First-principles data

1. Hf₂AsS₂ (R3̄m, rhombohedral): r2SCAN+rVV10 product of resistivity and electron mean free path along the least favourable axis 410 ×10⁻¹⁶ Ω m²
2. LaPtAl2Ge (I4mm): DFT (r2SCAN) product of resistivity and electron mean free path along the least favourable axis 24.2 ×10⁻¹⁶ Ω m²
3. Nb₃ZrC₄ (R3̄m, rhombohedral): DFT (r2SCAN) product of resistivity and electron mean free path along the least favourable axis 11.7 ×10⁻¹⁶ Ω m²
4. In₅Fe₂Zr₄ (P2/m, monoclinic): DFT (r2SCAN) product of resistivity and electron mean free path along the least favourable axis 37.1 ×10⁻¹⁶ Ω m², transport spin polarization Pt 20 %
5. Ga₃Ir₂Sr₄ (C2/m, monoclinic): DFT (r2SCAN) product of resistivity and electron mean free path along the least favourable axis 42.4 ×10⁻¹⁶ Ω m²
6. MnCr₄ (C2/m, monoclinic): DFT (r2SCAN) product of resistivity and electron mean free path along the least favourable axis 19.5 ×10⁻¹⁶ Ω m²
7. Cu₃Mn₂Sc₄C₃ (C2/c, monoclinic): DFT (r2SCAN) product of resistivity and electron mean free path along the least favourable axis 39.8 ×10⁻¹⁶ Ω m²
8. Ca6RhPd (C2/m): r2SCAN+rVV10 product of resistivity and electron mean free path along the least favourable axis 38.4 ×10⁻¹⁶ Ω m², transport spin polarization Pt -11 %
9. RhFe₂ (Cmmm, orthorhombic): DFT (r2SCAN) product of resistivity and electron mean free path along the least favourable axis 21.5 ×10⁻¹⁶ Ω m², transport spin polarization Pt 86 %
10. AuSn2Te (R3m): r2SCAN+rVV10 product of resistivity and electron mean free path along the least favourable axis 14.2 ×10⁻¹⁶ Ω m²
11. TiSnSe2 (R-3m): DFT (r2SCAN) product of resistivity and electron mean free path along the least favourable axis 63.6 ×10⁻¹⁶ Ω m²
12. RuNb₅Ta₂ (Pbam, orthorhombic): DFT (r2SCAN) product of resistivity and electron mean free path along the least favourable axis 11.3 ×10⁻¹⁶ Ω m²